With r²SCAN+U shifted to the HSE06 gap, we obtain for CoMg₂O₄ in Fd-3m, cubic an α_dir(589 nm) of 0.00 per μm and an ideal PCE at 0.5 μm absorber thickness (direct transitions only) of 7.6 %.
Calculations on CaHfS₃O₁₂ in R3c, rhombohedral with DFT-r2SCAN (remark: without LO-TO splitting) yield a highest optical phonon frequency at Γ of 1356 cm^-1.
Calculations on ZnCuNi in I4mm, tetragonal with DFT-r2SCAN yield a modulus of the copper nuclear quadrupole coupling e²Qq/h of 6.46 MHz, a highest NQR transition frequency for Cu of 3.23 MHz, a zinc electric field gradient (V_zz) of -0.95 ×10²¹ V/m², an EFG asymmetry parameter η at the Zn site of 0.00, a modulus of the zinc nuclear quadrupole coupling e²Qq/h of 2.81 MHz and a highest NQR transition frequency for Zn of 0.843 MHz.
Calculations on double perovskite TiMnLa₂O₆ with r²SCAN+U yield a modulus of the manganese nuclear quadrupole coupling e²Qq/h of 3.40 MHz, a highest NQR transition frequency for Mn of 0.922 MHz, a titanium electric field gradient (V_zz) of -0.80 ×10²¹ V/m², an EFG asymmetry parameter η at the Ti site of 0.85, a modulus of the titanium nuclear quadrupole coupling e²Qq/h of 4.78 MHz and a highest NQR transition frequency for Ti of 0.946 MHz.